Calculated properties

* ZrSn2O6 (P-31m): r2SCAN meta-GGA maximum phonon frequency 728 cm-1, average phonon wavenumber 371 cm-1, Debye temperature from the mean phonon frequency 711 K, width of the largest phonon bandgap 0 cm-1, zero-point energy correction 68.9 meV/atom, constant-volume specific heat (Cv, 298 K) 0.399 J/g·K
* MnVO3 (P-1): r2SCAN+U maximum phonon frequency 759 cm-1, zone-center wavenumber νLO of the highest longitudinal mode 759 cm-1, average phonon wavenumber 359 cm-1, Debye temperature from the mean phonon frequency 689 K, width of the largest phonon bandgap 0 cm-1, zero-point energy correction 66.8 meV/atom
* CuGeF6 (P-1): r2SCAN meta-GGA maximum phonon frequency 721 cm-1, zone-center wavenumber νLO of the highest longitudinal mode 721 cm-1, average phonon wavenumber 316 cm-1, Debye temperature from the mean phonon frequency 605 K, width of the largest phonon bandgap 0 cm-1, zero-point energy correction 58.7 meV/atom
* WCl3 (P1): r2SCAN+U+rVV10 maximum phonon frequency 362 cm-1, average phonon wavenumber 197 cm-1, Debye temperature from the mean phonon frequency 378 K, width of the largest phonon bandgap 72 cm-1, zero-point energy correction 36.6 meV/atom, constant-volume specific heat (Cv, 298 K) 0.314 J/g·K